Simulation summary

We ran r2SCAN meta-GGA on tetragonal Mg$_{13}$Zn$_{7}$Sb$_{4}$O$_{28}$F$_{4}$ [I$\bar{4}$2m] and found that its cell volume V is 1250 Å³ and its number of formula units Z is 2.
We ran GGA-PBEsol on orthorhombic TiNbNi$_{2}$ [Imma] and found that its cell volume V (Z = 4) is 217.2 Å³.
When orthorhombic Fe$_{2}$Cr$_{2}$As$_{2}$O$_{9}$ [Pbam] is calculated with r²SCAN+U, the cell volume V is 372.9 Å³, the number of formula units Z is 2 and the volume per atom is 12.43 Å³.
When tetragonal SrAl$_{2}$SnO$_{6}$ [P4/mmm] is calculated with GGA-PBEsol, the cell volume V (Z = 1) is 102.6 Å³.